First-principles data

La₃SbN [Cmmm, no. 65] was studied in r²SCAN+rVV10, where its resistivity times mean free path along worst axis equals 41.1 ×10⁻¹⁶ Ω m². Within r2SCAN meta-GGA, Ta2NbZn [P21/m] is found to have a resistivity times mean free path along worst axis of 15.8 ×10⁻¹⁶ Ω m².